formula, symmetry, method, result
Ba₂BO₃Br, P3̄m1, GGA-PBEsol, unit cell volume (14 atoms) 283.8 Å³
CdI2-type silicon(IV) sulfide, P3̄m1, HSE06+D3, volume of the conventional unit cell (Z = 1) 54.85 Å³
Fr₂HgF₂Cl₂, I4/mmm, PET-MAD-S 1.6 (machine-learned potential), volume of the conventional unit cell 397.1 Å³; number of formula units Z 2
silver hydrogen difluoride, R3̄m, r²SCAN, "cell volume (hexagonal axes, 12 atoms) 167.7 Å³"
SnZr₃O₈, Amm2, GGA-PBEsol, cell volume 269.7 Å³; number of formula units Z 2
lanthanum strontium aluminate, P2₁2₁2₁, HSE, conventional cell volume 401.0 Å³; number of atoms in the cell 28
ZrTaSi, Pnma, AM05, cell volume (Z = 4) 210.1 Å³
InPb2, I4/mmm, LDA, volume of the unit cell 166.8 Å³; number of atoms in the cell 6
HfSe, I4₁md, LDA, unit-cell volume (8 atoms) 149.2 Å³
ordered Ta₀.₅Nb₀.₅V₂, F4̄3m, GGA-PBEsol, unit cell volume 351.8 Å³; number of atoms in the cell 24; volume per atom 14.66 Å³
SnAu₂SbBi₂, Cm, HSE, cell volume V (12 atoms) 330.3 Å³; volume per atom 27.52 Å³
zinc-blende beryllium monosulfide, -, WC, conventional cell volume 114.2 Å³; number of atoms in the cell 8; volume per atom 14.27 Å³
Sr₂Pt₄Ge₃Bi, P4̄m2, r²SCAN, volume of the unit cell (Z = 1) 211.4 Å³; volume per atom 21.14 Å³
Pt₅In, P2/m, r²SCAN, volume of the unit cell 95.36 Å³; number of formula units Z 1
Ba₃Dy₂P₄S₁₆, Pbcn, SCAN, unit cell volume 2510 Å³; number of atoms in the cell 100
Cs3Bi, Fm-3m, r²SCAN, volume of the conventional unit cell 821.6 Å³; number of atoms in the cell 16